{"formula": "triclinic C12H11CuIN3S2", "sg": "P-1, triclinic", "xc": "r2SCAN+rVV10", "E_hull [meV atom⁻¹]": 252, "cohesion energy [eV/atom]": 4.80, "ρ [g/cm³]": 2.00, "spin-orbit-corrected formation energy per atom [eV/atom]": 0.012}
{"formula": "monoclinic rubidium lead protactinium oxide (RbPbPaO5)", "sg": "C2/c, monoclinic", "xc": "r2SCAN meta-GGA", "E_hull [meV atom⁻¹]": 101, "cohesion energy [eV/atom]": 5.38, "ρ [g/cm³]": 6.57, "spin-orbit-corrected formation energy per atom [eV/atom]": -2.348}